{"formula": "Sr2HfO4", "sg": "Pbam", "xc": "r2SCAN meta-GGA", "elastic constant C44 [GPa]": 75.9, "elastic constant C55 [GPa]": 44.9, "elastic constant C66 [GPa]": 70.2}
{"formula": "In3GaAl2As6", "sg": "Cm", "xc": "TASK", "onset energy of strong light absorption (abs. coeff. 10/μm) [eV]": 2.625, "reflectance R at λ = 589 nm [%]": 28.23, "n(589 nm)": 3.257, "Im(ñ) at 589 nm": 0.179, "n(193 nm)": 1.994, "Im(ñ) at 193 nm": 2.290}
{"formula": "SrMnSn", "sg": "P4/nmm", "case": "calculated at 600 K", "xc": "r2SCAN meta-GGA", "cubic force at classical thermal amplitudes (% of harmonic)": 28, "percentage share of four-phonon interactions in the scattering of heat-conducting phonons": 14, "tunnelling contribution as a percentage of thermal conductivity": 5}
{"formula": "β-Al0.25Ga1.75O3/β-Ga2O3 on β-Al0.75In0.5Ga0.75O3(010)", "xc": "a dielectric-dependent hybrid+SOC", "conduction band offset (second layer relative to the first layer) [eV]": -0.223, "calculated energy gap of the first layer [eV]": 5.06, "calculated energy gap of the second layer [eV]": 4.87}